First-principles data

PBEsol+DMFT predicts that Co4NbTi5 [P4/mmm] has a Sommerfeld constant of 46.01 mJ/(mol K²).